{"compound": "rhombohedral InScZnO4", "space_group": "No. 160", "system": "-1% biaxial strain in the (0001) plane", "method": "WC", "mean electron mass [electron masses]": 0.26}
{"compound": "rhombohedral ZnB9N", "space_group": "No. 166", "method": "r²SCAN", "mean electron mass [electron masses]": 0.29}
{"compound": "wurtzite GaP", "space_group": "No. 186", "experiment": "GaP (F-43m): electron mass = 0.25 m_e (n-type, cyclotron mass, B along [100], pulsed-field cyclotron resonance)", "method": "r²SCAN", "mean electron mass [electron masses]": 0.30}
{"compound": "tetragonal Rb4TlBr5", "space_group": "No. 87", "method": "r2SCAN+rVV10", "mean electron mass [electron masses]": 0.63}
{"compound": "rhombohedral Cs2LiMo3F12", "space_group": "No. 166", "method": "r2SCAN+U", "mean electron mass [electron masses]": 1.20}
{"compound": "ScSF", "space_group": "P4/nmm", "method": "mBJ", "mean electron mass [electron masses]": 0.60}
{"compound": "Pb2TiSnO6", "space_group": "P4/mmm", "method": "TASK", "remark": "doubtful", "mean electron mass [electron masses]": 0.83}
{"compound": "tetragonal K2Ba2BiSb", "space_group": "No. 115", "system": "1 + 1 superlattice", "method": "r2SCAN+D4", "mean electron mass [electron masses]": 0.24}
{"compound": "monoclinic Ba2Sr4N3H3", "space_group": "No. 12", "system": "+0.5% biaxial strain in the (010) plane", "method": "PBEsol", "mean electron mass [electron masses]": 0.55}
{"compound": "rhombohedral SrAl2HfO6", "space_group": "No. 155", "method": "PBEsol", "mean electron mass [electron masses]": 0.66}
{"compound": "monoclinic MgIn2Se2S2", "space_group": "No. 5", "method": "HSE06", "mean electron mass [electron masses]": 0.20}
{"compound": "hexagonal MgZrS2", "space_group": "No. 194", "method": "WC", "mean electron mass [electron masses]": 0.55}
{"compound": "orthorhombic ZrSnSe4", "space_group": "No. 44", "method": "r2SCAN+rVV10", "mean electron mass [electron masses]": 0.41}
{"compound": "monoclinic ScGaO3", "space_group": "No. 15", "method": "HISS", "mean electron mass [electron masses]": 0.50}
{"compound": "RbK2OF", "space_group": "P21/m", "method": "r²SCAN", "mean electron mass [electron masses]": 0.57}
{"compound": "tetragonal GaAl4N2As3", "space_group": "No. 119", "method": "SG4", "mean electron mass [electron masses]": 0.16}
{"compound": "Sr2In2O5", "space_group": "C2/m", "method": "r²SCAN", "mean electron mass [electron masses]": 0.30}
{"compound": "monoclinic NaCa2ScTe4", "space_group": "No. 10", "method": "r2SCAN+rVV10", "mean electron mass [electron masses]": 0.53}
{"compound": "hexagonal Lu2CN2O2", "space_group": "No. 194", "method": "PBEsol", "mean electron mass [electron masses]": 0.62}
{"compound": "tetragonal LaBaO2Br", "space_group": "No. 107", "method": "r²SCAN", "mean electron mass [electron masses]": 0.54}
{"compound": "monoclinic NaSeO2F", "space_group": "No. 11", "method": "HSE06", "mean electron mass [electron masses]": 1.72}
{"compound": "NbBr5", "space_group": "P-1", "method": "r2SCAN+rVV10", "mean electron mass [electron masses]": 5.00}
{"compound": "monoclinic EuH2P2O7", "space_group": "No. 15", "method": "r²SCAN", "mean electron mass [electron masses]": 0.53}
{"compound": "trigonal RbLiGeF6", "space_group": "No. 149", "method": "r²SCAN", "mean electron mass [electron masses]": 0.69}